Calculated properties

compound; symmetry; method; remark; result
ScPt2Cd; Fm-3m; DFT (r2SCAN); -; "volume of the unit cell 278.6 Å³; number of atoms in the cell 16"
BaCaHgAs2; I-4m2; r2SCAN+rVV10; -; "volume of the unit cell 279.2 Å³; number of formula units Z 2; volume per atom 27.92 Å³"
InSbSe3; C2/m; r2SCAN+rVV10; -; volume of the unit cell (20 atoms) 536.6 Å³
AgAuBi8; C222; BEEF-vdW; -; volume of the unit cell (20 atoms) 639.8 Å³
ScInN2; C2/m; mBEEF; -; "volume of the unit cell 193.8 Å³; number of atoms in the cell 16"
CdZnMn2O4; I-4; r2SCAN+U; -; "volume of the unit cell 217.1 Å³; number of atoms in the cell 16"
15R-zinc sulphide; -; PET-OMat-S+D3(BJ) (machine-learned potential); -; volume of the unit cell (hexagonal axes, Z = 15) 584.0 Å³
lithium orthotantalate (Li3TaO4); P2/c; DFT (r2SCAN); -; volume of the unit cell (48 atoms) 446.4 Å³
YCl3; C2/m; r2SCAN+rVV10; -; "volume of the unit cell 479.4 Å³; number of atoms in the cell 16; volume per atom 29.96 Å³"
Au2CuSn; R3m; hybrid DFT (HSE06); -; "volume of the unit cell (hexagonal axes, 12 atoms) 229.2 Å³; volume per atom 19.10 Å³"
HoGaO3; P63cm; DFT (r2SCAN); -; volume of the unit cell (Z = 6) 363.6 Å³
CrCoB; Ima2; DFT (PBE); -; "volume of the unit cell 107.3 Å³; number of formula units Z 4"
C; R-3m; DFT-LDA; -; "volume of the unit cell (hexagonal axes) 106.5 Å³; number of atoms in the cell 12"
Ta2CS; P-3m1; DFT (r2SCAN); -; "volume of the unit cell 123.9 Å³; number of formula units Z 2; volume per atom 15.49 Å³"
CuZnO2; P3m1; DFT (PBEsol); -; "volume of the unit cell 45.84 Å³; number of formula units Z 1; volume per atom 11.46 Å³"
MoNb2N3; P-3m1; SevenNet-l3i5 (machine-learned potential); doubtful: it relaxed to a cell whose proportions differ from the given one's by over 8%; "volume of the unit cell 64.30 Å³; number of atoms in the cell 6"
SrZnO2; Pnma; DFT (r2SCAN); -; "volume of the unit cell 220.0 Å³; number of atoms in the cell 16"
Fe5Ni2; I4/mmm; DFT (r2SCAN); -; volume of the unit cell (14 atoms) 160.4 Å³
Ba2CdO3; C2/c; MACE-MPA-0 (machine-learned potential); -; volume of the unit cell (Z = 8) 976.3 Å³
V2Mo2O11; Pmn2_1; r2SCAN+U; -; "volume of the unit cell (Z = 2) 402.6 Å³; volume per atom 13.42 Å³"
BaMgTe2; Pnma; PET-OMAD-S (machine-learned potential); -; volume of the unit cell (16 atoms) 569.8 Å³
K2Sn2O3; R32; DFT (r2SCAN); -; "volume of the unit cell (hexagonal axes) 446.5 Å³; number of atoms in the cell 21"
Zr2HfSiO8; Cmmm; DFT (PBE); -; "volume of the unit cell 279.3 Å³; number of atoms in the cell 24"
GeWTe3; P-1; r2SCAN+rVV10; -; volume of the unit cell (60 atoms) 1684 Å³